DFT results

Formula & Space group & Method & Crystal density [g/cm^3] & ΔE vs. competing phases [meV/atom] & Energy of cohesion [eV atom⁻¹] & Density of states at the Fermi level [per eV per atom] \\
\hline
Y3Pd20Ge6 & Fm-3m, #225 & DFT (r2SCAN) & 9.86 & 11 & 4.74 & 0.38 \\